{"formula": "TaNb₁₀ intermetallic", "sg": "No. 12", "xc": "r2SCAN", "calculated band-gap energy [eV]": 0.00}
{"formula": "Ca₃PuO₆ (calcium plutonium oxide)", "sg": "No. 148", "xc": "HSE06", "calculated band-gap energy [eV]": 2.85}